Calculated properties

| Formula | Symmetry | Case | Functional | Remark | Result | lab value |
|---|---|---|---|---|---|---|
| Ca3Ag2Zn2P4 | P-3m1 | - | LDA | - | density of states within about 0.4 eV of the Fermi level 0.111 states/eV per atom | - |
| monoclinic WP2 | - | bismuth-for-phosphorus substitution (6-fold site), 1 out of 24 | PBEsol | - | density of states within about 0.4 eV of the Fermi level 0.333 states/eV per atom | - |
| Heusler MnCo2Si | Fm-3m | W substituting for Mn, 1 in 8 | HISS | - | density of states within about 0.4 eV of the Fermi level 0.212 states/eV per atom; spin polarisation near the Fermi level 30.56 %; net spin moment of the cell 39 μB; largest spin moment on one atom 3.700 μB | - |
| KLiHgF6 | P312, no. 149 | - | LDA | doubtful: the average over energy may be far from the value at the Fermi level itself, and can even change the other way | density of states within about 0.4 eV of the Fermi level 0.609 states/eV per atom | - |
| InGa2Sb3N6 | Amm2 | - | TPSS | - | density of states within about 0.4 eV of the Fermi level 0.164 states/eV per atom | - |
| LuScIn4S8 | C2/m, no. 12 | - | r2SCAN | - | density of states within about 0.4 eV of the Fermi level 0.380 states/eV per atom; highest zone-centre vibration of the computed cell 297.6 cm⁻¹; energy of mixing from ScIn2S4 and LuIn2S4 in the Imma structure 1.601 meV/atom | - |
| Ba2FeTaO6 | P4/mmm, no. 123 | neutral oxygen vacancy (next to 2 Fe), supercell of 30 atoms | r2SCAN | not the ground state | density of states within about 0.4 eV of the Fermi level 0.165 states/eV per atom; spin polarisation near the Fermi level -79.54 %; net spin moment of the cell 13.12 μB; largest spin moment on one atom 3.835 μB | - |
| L12 CrPt3 | - | - | SCAN+rVV10 | - | density of states within about 0.4 eV of the Fermi level 0.992 states/eV per atom; spin polarisation near the Fermi level 52.95 %; largest spin moment on one atom 3.086 μB | ordered moment = 2.22 μB (for Cr, 300 K, ordered alloy) |
| MgPt2Ni | P4/mmm, no. 123 | alternating spin-up and spin-down (001) planes | r2SCAN | - | density of states within about 0.4 eV of the Fermi level 0.725 states/eV per atom; largest spin moment on one atom 0.874 μB | - |
| Hf2Ti2CN3 | P4/mmm, no. 123 | - | LDA | - | density of states within about 0.4 eV of the Fermi level 0.362 states/eV per atom | - |
| LaMn12 | I4/mmm, no. 139 | - | PBEsol | doubtful | density of states within about 0.4 eV of the Fermi level 1.374 states/eV per atom; spin polarisation near the Fermi level -3.85 %; largest spin moment on one atom 1.259 μB | - |
| Fe2Bi5O12 | P-1 | S substituting for O (site 3 of 4), 1 in 24 | r2SCAN | not the ground state | density of states within about 0.4 eV of the Fermi level 0.146 states/eV per atom; spin polarisation near the Fermi level -13.95 %; net spin moment of the cell 11.98 μB; largest spin moment on one atom 3.146 μB | - |